According to r2SCAN+rVV10, cubic Hg3PdBa4 (Im-3m) has a conventional cell volume of 531.0 Å³ and a number of formula units Z of 2. At the PET-MAD-S 1.6 (machine-learned potential) level, tetragonal Hf3Ca3Si2C2 (P-4m2) shows a unit-cell volume (10 atoms) of 192.6 Å³. At the r2SCAN+rVV10 level, full-Heusler SnNi2Hf (Fm-3m) shows a cell volume of 238.9 Å³ and a number of formula units Z of 4. According to GGA-PBE, TiTaOs2 (P4/mmm) has a volume of the unit cell (Z = 2) of 124.0 Å³. At the r2SCAN meta-GGA level, orthorhombic NbNiBa4O8 (Cmmm) shows a conventional cell volume (28 atoms) of 432.2 Å³. According to r2SCAN+rVV10, hexagonal NiLa2Sb2 (P63/mmc) has a cell volume V of 277.9 Å³ and a number of atoms in the cell of 10. According to B3LYP, Mn5Si3-type Zr5Si3 (P63/mcm) has a unit cell volume of 314.6 Å³ and a number of formula units Z of 2. At the PET-MAD-S 1.6 (machine-learned potential) level, tetragonal CuAgMg (P4/nmm) shows a volume of the conventional unit cell (Z = 2) of 94.98 Å³.